First-principles data

CdAl4Sb4S [R3m], (11-23) surface by r2SCAN (remark: may be polar) → surface formation energy 0.69 J/m2
Cs2YbCl4 [I4/mmm] by r²SCAN+rVV10 → ΔEf -2.53 eV/atom
NdBr2F [R3m] by r²SCAN+rVV10 → F-site Vzz -5.70 ×10²¹ V/m², fluorine electric field gradient (EFG) asymmetry parameter 0.00
Sc11Nb3O24 [P1], N on O's site, site 1a at 0.44 0.84 0.76 by r²SCAN with HSE06 band edges → (+3/+2) defect level above the top of the valence band 0.88 eV, (+3/+2) defect level below the bottom of the conduction band 3.64 eV
MnCu2Au6 [C2/m] by r2SCAN → bulk resistivity times mean free path along the axis where the product is largest 19.3 ×10⁻¹⁶ Ω m²
CdZnCo2F8 [Cmmm] by r²SCAN+U → Cd-projected ⟨ωph⟩ 141 cm-1, Zn-projected ⟨ωph⟩ 186 cm-1, Co-projected ⟨ωph⟩ 216 cm-1, F-projected ⟨ωph⟩ 281 cm-1
orthorhombic La2CuO4, strontium substitutional on lanthanum, 1 in 8 by WC (remark: doubtful: it includes the strain energy of another functional's geometry) → ΔE_sub 1.81 eV
NbRuCuSn [F-43m] by r2SCAN → Nb 4d PDOS per atom integrated over occupied states 4.3, occupied Nb 4d band center relative to the valence band maximum -2.63 eV, Ru 4d PDOS per atom integrated over occupied states 7.5, occupied Ru 4d band center relative to the valence band maximum -2.54 eV, Cu 3d PDOS per atom integrated over occupied states 9.7, occupied Cu 3d band center relative to the valence band maximum -3.32 eV